formula, symmetry, system, theory, remark, result
trigonal ordered In₀.₅Al₀.₅N, P3m1, uniaxial strain ε = +1% along [0001], PBEsol, -, electron band mass 0.14 m_e
Sr8In2Sn, Immm, -, r2SCAN, -, density of electronic states at εF 0.36 per eV per atom
tetragonal CuCd₂GaTe₄, I-42m, -, r2SCAN+rVV10, -, max. phonon frequency 206 cm⁻¹; highest LO phonon frequency at Γ 206 cm⁻¹; DOS-weighted average phonon frequency ωav 116 cm⁻¹; Debye temperature from the mean phonon frequency 222 K; max. phononic bandgap width 8 cm⁻¹; vibrational zero-point energy 21.5 meV/atom
monoclinic YSc₃Al₂N₆, P2/m, -, PBEsol, doubtful: the gap is so narrow that the bands may be inverted, electron band mass 0.18 m_e
tetragonal Co₃Ni₁₂Ir, P4/mmm, -, r2SCAN, -, magnetic moment at the Ir site 0.70 μ_B
monoclinic Sr₂Ni₃Al₉, C2/c, -, r2SCAN, -, density of electronic states at εF 0.20 per eV per atom
tetragonal Sc₂MnAg, P4/mmm, -, r2SCAN, -, formation energy -0.16 eV atom⁻¹
cubic ordered Cd₀.₁₂₅Zn₀.₈₇₅Se, F-43m, "antisite Se on the Zn sublattice (Se_Zn), at (0.0, 0.25, 0.25), Wyckoff 24g, synthesis conditions most conducive to this defect", r2SCAN with HSE06 band edges, further charges may be stable, defect formation energy at the valence band maximum (q = +2) 0.89 eV; defect formation energy at the valence band maximum (q = +1) 1.01 eV; defect formation energy at the valence band maximum (q = 0) 1.59 eV; defect formation energy at the valence band maximum (q = -1) 3.38 eV; defect formation energy at the valence band maximum (q = -2) 5.08 eV
tetragonal PdPt₃Zn₄, I4/mmm, -, r2SCAN, -, average volume of palladium atoms by Bader partitioning 15.9 Å^3; average volume of platinum atoms by Bader partitioning 18.5 Å^3; average volume of zinc atoms by Bader partitioning 10.3 Å^3
hexagonal Y₃Mg₃PdSi₂, P-62m, -, r2SCAN, -, atomic volume 21.5 Å3/atom
monoclinic Sc₆P₃As₂Sb, C2/m, "neutral Sc vacancy defect (v_Sc) (next to 2 As, 3 P and 1 Sb), 36-atom host supercell", r2SCAN+SOC, -, average DOS within approximately ±0.4 eV of the Fermi level 0.244 states/eV per atom
tetragonal HfMn₂As₂, I4/mmm, +0.5% isotropic strain within the (110) plane, r2SCAN, -, a 3.991 Å; length of lattice vector c 9.300 Å; ρ 9.825 g cm⁻³; average nearest-neighbor distance ⟨dNN⟩ 2.433 Å; shortest Hf–neighbor distance in the first coordination shell 3.064 Å; largest Hf–ligand distance in the first coordination shell 3.419 Å
orthorhombic CuCoPtS₄, Imma, -, r2SCAN, -, rigidity modulus 58.5 GPa; Young's modulus 151 GPa; Poisson's ratio 0.29; ρ 6.47 g cm⁻³; bulk modulus under hydrostatic loading 119 GPa; Ranganathan–Ostoja-Starzewski anisotropy index 0.05
cubic Ir₄Zn₃Al, Im-3m, (211) face, r2SCAN, -, work function φ 4.85 eV
orthorhombic KBr₇, Cmcm, -, r2SCAN+rVV10, -, electron occupation of the 3p subshell per potassium atom 6.0; barycentre of the filled part of the K 3p band referenced to the valence band edge Ev -12.69 eV; electron occupation of the 4p subshell per bromine atom 5.1; barycentre of the filled part of the Br 4p band referenced to the valence band edge Ev -2.29 eV
Y2Co5Zn5, Pmmm, -, r2SCAN, -, partial DOS of Y 4d states at EF per eV and Y atom 0.69; partial DOS of Co 3d states at EF per eV and Co atom 0.57; partial DOS of Zn 3d states at EF per eV and Zn atom 0.013
monoclinic ordered Na₁.₅Li₀.₅HfO₃, C2/m, -, r2SCAN, -, main component Vzz of the EFG tensor at Li 0.028 ×10²¹ V/m²; ηQ(Li) 0.14; unsigned quadrupole coupling constant (QCC) of Li 0.027 MHz; highest Li NQR frequency 0.014 MHz; main component Vzz of the EFG tensor at Hf 10.1 ×10²¹ V/m²; ηQ(Hf) 0.08
orthorhombic Zr₃Ir₄Ge₂Si₂, Immm, -, r2SCAN, -, mean interband ε″ (800–2500 nm) 21
Au (001) on a LiTaO₃ (10−10) substrate, -, -, r2SCAN+rVV10, this method failed a lab check: a work of adhesion's change between two substrates, work of separation 0.64 J/m2; work of adhesion (capped at twice the metal surface energy) 0.64 J/m2; Young's contact angle 123 degrees
BaAu2O4, I41/a, "(110) surface, ending in half a plane of Au over O", r2SCAN, -, mean in-plane tensile surface stress 0.9 N/m
wolframite-type MnMoO4, P2/c, -, "Meep, on r2SCAN+U with the gap of HSE06", -, 365 nm extinction ratio as a wire-grid polarizer 12.9 dB; wire-grid polarizer transmittance at 365 nm 75 %
hexagonal Sc₃Tc, P6₃/mmc, (20-21) face, r2SCAN+rVV10, -, work function φ 3.37 eV
monoclinic BiGaSe₃, P2₁/m, -, r2SCAN+rVV10, -, formation energy -0.46 eV atom⁻¹
Ho5Pd2In4, Pbam, -, r2SCAN, -, main component Vzz of the EFG tensor at Pd 12.3 ×10²¹ V/m²; ηQ(Pd) 0.42; unsigned quadrupole coupling constant (QCC) of Pd 196 MHz; highest Pd NQR frequency 56.8 MHz